ordered CdGeAs$_{0.5}$P$_{1.5}$ [C2] by r2SCAN (remark: signs depend on the cell's orientation) => r61 (ionic) -0.40 pm/V, r43 (ionic) 0.47 pm/V, r12 (ionic) -0.41 pm/V, r32 (ionic) 0.42 pm/V, r41 (ionic) 0.14 pm/V, r52 (ionic) 0.25 pm/V
Se$_{4}$SnSrZn [Ama2] by r2SCAN and r2SCAN+rVV10 (remark: signs depend on the cell's orientation) => r51 (ionic) -2.16 pm/V, r42 (ionic) 0.71 pm/V, r23 (ionic) 0.20 pm/V, r13 (ionic) 0.32 pm/V, r33 (ionic) -0.16 pm/V